We ran r2SCAN+rVV10 on Na2Ni2Rh2AlSi3 (space group P4mm) and found that its net magnetic moment is 0.00 μB/formula unit. When Na5WSbSe8 (space group Fdd2) is calculated with r2SCAN+rVV10, the net magnetic moment is 0.00 μB/formula unit. We ran DFT-r2SCAN on TiVO₃ (space group R3̄) and found that its net magnetic moment is 0.00 μB/formula unit. When Ta₈PdSe (space group P4/nmm) is calculated with r2SCAN+rVV10, the net magnetic moment is 0.00 μB/formula unit. We ran DFT (LDA) on TiFePtNi (space group Pmmm) and found that its net magnetic moment is 1.67 μB/formula unit. We ran DFT-r2SCAN on Mg₅Ir₂Pt (space group R3̄m) and found that its net magnetic moment is 0.00 μB/formula unit. When LuCl3 (space group Pnma) is calculated with r2SCAN+D4, the net magnetic moment is 0.00 μB/formula unit. We ran DFT-r2SCAN on Li₂₄CoNb₇O₃₂ (space group Cm) and found that its net magnetic moment is 0.00 μB/formula unit. We ran r2SCAN+U on FeTiF₆ (space group C2) and found that its net magnetic moment is 0.00 μB/formula unit. When CoNi₃Pd (space group P2₁/m) is calculated with DFT-r2SCAN, the net magnetic moment is 4.47 μB/formula unit. When Co₂In (space group P6₃/mmc) is calculated with DFT-r2SCAN (remark: another spin order may be lower), the net magnetic moment is 3.35 μB/formula unit. We ran DFT-r2SCAN on AlN (space group Aem2) and found that its net magnetic moment is 0.00 μB/formula unit. When ThCoP (space group I4₁md) is calculated with DFT-PBE, the net magnetic moment is 0.00 μB/formula unit. We ran r2SCAN+rVV10 on Mg₂HfSnN₄ (space group I4̄) and found that its net magnetic moment is 0.00 μB/formula unit. When HfNb₂Cu (space group P4/nmm) is calculated with DFT-r2SCAN, the net magnetic moment is 0.00 μB/formula unit. When Co₁₀CuPd (space group P6̄m2) is calculated with DFT-r2SCAN (remark: another spin order may be lower), the net magnetic moment is 17.99 μB/formula unit. When Ba₂CuFeO₅ (space group Pmmm) is calculated with r2SCAN+U, the net magnetic moment is 4.49 μB/formula unit. When VMoO₅ (vanadyl molybdate) (space group P4/n) is calculated with r2SCAN+D3 (remark: D3 may have made this false; in its own antiferromagnetic order), the net magnetic moment is 0.00 μB/formula unit. We ran HSE06+D3 on MgPo (magnesium polonide) (space group F4̄3m) and found that its net magnetic moment is 0.00 μB/formula unit. We ran DFT-PBE on Sr₂MnVO₆ (space group P4/mmm) (remark: another spin order may be lower) and found that its net magnetic moment is 2.76 μB/formula unit. When Ag₃MnCr₂Se₆ (space group C2/m) is calculated with DFT-r2SCAN, the net magnetic moment is 10.00 μB/formula unit. When CsRbPdTeO₅ (space group Pmmn) is calculated with DFT-r2SCAN, the net magnetic moment is 0.00 μB/formula unit. We ran r2SCAN+U on K₂MnFeF₆ (space group Immm) and found that its net magnetic moment is 1.0 μB/formula unit. When NaInSi₂O₆ clinopyroxene is calculated with DFT-r2SCAN, the net magnetic moment is 0.00 μB/formula unit.